DFT results

According to r2SCAN+rVV10, Ca4InN (space group Cmcm, no. 63) (remark: elastically unstable) has a density of 3.04 g/cm³.
At the r2SCAN with HSE06 band edges level, crystalline Hf3Ti on amorphous ZrO2 (remark: a learned potential made the glass; doubtful) shows a hole barrier of 4.298 eV.